Task: estimate the r²SCAN result for Sr₂In₃Ge (space group Cm, monoclinic).
Answer: Vzz(Ge) 6.17 ×10²¹ V/m², quadrupole asymmetry parameter for germanium 0.73, magnitude of the Ge quadrupole coupling constant 29.2 MHz and highest Ge NQR frequency 4.66 MHz

Q: What does r2SCAN+rVV10 give for CsPaH₂Cl₈ (space group P1̄, triclinic)?
A: The bulk modulus K is 12 GPa.

Task: estimate the r2SCAN with HSE06 band edges result for Cr_Nb in Bi₇Nb₃O₁₈ (space group P1, triclinic) (Wyck. 1a, frac. coords. 0.83 0.64 0.79).
Answer: no-phonon line energy for hole trapping by the defect in charge state -2 1.66 eV, structural relaxation energy after a defect of charge -2 captures a hole 0.79 eV, avg. phonon energy (h⁺ capture at q = -2) 54 meV, S (Huang–Rhys, lower bound) for h⁺ capture at q = -2 14.7, classical energy barrier for hole capture by multiphonon emission at charge -2 0.23 eV and free-to-bound emission peak (radiative hole capture, initial q = -2) 0.86 eV

Q: What does r²SCAN give for In₄SnSb (space group P4mm, tetragonal)?
A: The average DOS within approximately ±0.2 eV of the Fermi level is 0.453 states/eV per atom, the orientationally averaged unscreened plasma frequency is 6.423 eV, the Drude ħω_p (ab-plane component) is 6.921 eV, the Drude ħω_p (c-axis component) is 5.289 eV, the product of resistivity and electron mean free path, averaged over directions is 11.97 10⁻¹⁶ Ω m² and the product of resistivity and electron mean free path in the ab plane is 10.66 10⁻¹⁶ Ω m².

Task: estimate the r²SCAN result for La₄Ag₃Sn (space group I4/mmm, tetragonal).
Answer: interband contribution to ε2 at 0.5 eV 65, interband contribution to ε2 at 0.75 eV 43, interband contribution to ε2 at 1 eV 27, interband contribution to ε2 at 1.25 eV 27, interband contribution to ε2 at 1.5 eV 23 and interband contribution to ε2 at 2 eV 14

Q: What does r2SCAN-L give for NbMoRu₂Co₂ (space group P6̄m2, hexagonal) (1/1 superlattice) (remark: doubtful: it includes the strain energy of another functional's geometry)?
A: The ΔEf is -0.1 eV atom⁻¹.

Q: What does r²SCAN give for Cs₂NaCo(CN)₆ (space group P2₁/c, monoclinic)?
A: The high-frequency relative permittivity is 2.47, the phonon contribution to the static permittivity is 3.06, the refractive index n is 1.57, the linear birefringence is 0.008, the sub-bandgap reflectance is 0.050 and the electronic polarisability is 24.3 Å³ per formula unit.

Task: estimate the r2SCAN+rVV10 result for non-crystalline Ta₂₁.₉Hf₆.₃Lu₁.₈O₇₀ (remark: a learned potential made the glass).
Answer: mass per unit volume 7.755 g/cm³, E-modulus 95.000 GPa, average cation CN 5.797, mean bond length ⟨d⟩ 2.012 Å and ΔE_form -3.184 eV atom⁻¹

Q: What does r²SCAN give for Ba₂Pd₄CuGe₃ (space group P4̄m2, tetragonal)?
A: The reflection dip wavelength λ_dip is 450 nm and the reflectance at the dip is 34 %.

Task: estimate the r2SCAN+rVV10 result for TlCmS2 (space group R-3m).
Answer: separation of the two highest valence bands in the VBM spin channel 0.74 eV

Q: What does r2SCAN+rVV10 give for C7H6O5 (space group P21/c)?
A: The ΔEf is -0.6 eV atom⁻¹.

Task: estimate the r²SCAN result for alpha-Y₂Si₂O₇ (space group P1̄, triclinic).
Answer: phonon mean free path at 50% cumulative lattice thermal conductivity at 300 K (BTE, r2SCAN) 8.5 nm and r2SCAN BTE 4ph share of heat-carrying phonon scattering at T = 300 K 9.0 %

Task: estimate the r2SCAN + spin-orbit coupling result for electrons as charge carriers in cubic double perovskite Sr₂CaWO₆.
Answer: Seebeck coefficient at 300 K and a carrier concentration of 1e+18 cm⁻³ -656 μV/K, Seebeck coefficient at 300 K and a carrier concentration of 1e+19 cm⁻³ -459 μV/K, Seebeck coefficient at 300 K and a carrier concentration of 1e+20 cm⁻³ -266 μV/K and Seebeck coefficient at 300 K and a carrier concentration of 1e+21 cm⁻³ -102 μV/K

Q: What does r2SCAN+rVV10 give for K₄Y₃ScS₈ (space group R3̄m, rhombohedral)?
A: The electron band mass is 0.78 m₀.

Q: What does r2SCAN+rVV10 give for C₈H₁₄N₄NiO₈ (space group C2/c, monoclinic)?
A: The energy above the hull (EAH) is 106 meV/atom, the E_coh is 4.69 eV atom⁻¹ and the crystal density is 2.09 g/cm³.

Task: estimate the r²SCAN result for YHfAl₄ (space group F4̄3m, cubic).
Answer: shear modulus 85.6 GPa, E-modulus 202 GPa, Poisson ratio 0.18, crystal density 5.59 g/cm³, bulk modulus −V(∂P/∂V) 105 GPa and AU 0.04

Q: What does r²SCAN give for Sr2CuGeSi2 (space group Fmmm)?
A: The bulk modulus K is 64 GPa.

Task: estimate the PET-OMat-S (machine-learned potential) result for La₂Zn₂Al₄SiGe (space group Amm2, orthorhombic).
Answer: ΔEf -0.4 eV atom⁻¹

Task: estimate the r²SCAN result for ScMg₃Pt₁₂ (space group P4/mmm, tetragonal).
Answer: single-crystal elastic constant C11 295 GPa, single-crystal elastic constant C12 167 GPa, single-crystal elastic constant C13 167 GPa, single-crystal elastic constant C33 290 GPa, single-crystal elastic constant C44 114 GPa and single-crystal elastic constant C66 115 GPa

Task: estimate the r²SCAN result for HgZnS₂ (space group Pmc2₁, orthorhombic).
Answer: phonon free energy at 50 K 31 meV/atom, phonon free energy at 100 K 26 meV/atom, phonon free energy at 200 K 3 meV/atom, phonon free energy at 298 K -30 meV/atom, phonon free energy at 600 K -174 meV/atom and phonon free energy at 1000 K -424 meV/atom

Task: estimate the r²SCAN result for SrRuRhSb₂ (space group I4̄m2, tetragonal).
Answer: distance between the nearest rhodium and antimony atoms 2.59 Å, distance between the nearest ruthenium and antimony atoms 2.59 Å and distance between the nearest strontium and antimony atoms 3.48 Å

Task: estimate the r²SCAN result for Ta₂₆CuC₂₇ (space group Fm3̄m, cubic) (NM calculation).
Answer: crystal density 14.11 g/cm³, E_coh 8.33 eV atom⁻¹ and DOS at the Fermi level 0.232 per eV per atom

Q: What does PBEsol give for Mg₅Pt₆In (space group P4/mmm, tetragonal)?
A: The magnetic moment per atom is 0.0 μ_B/atom.

Q: What does r2SCAN+rVV10 give for fcc Rh(100) on a monoclinic Ga₂O₃(100) substrate (remark: this method failed a lab check: work of separation)?
A: The ideal work of separation is 1.24 J/m².